Simulation summary

DFT-r2SCAN predicts that the (100) surface of Y2SiO4(CO3) [P-1] (O-terminated, with 2 O beneath, from the bulk band edges) has an E_vac − E_VBM of 7.6 eV.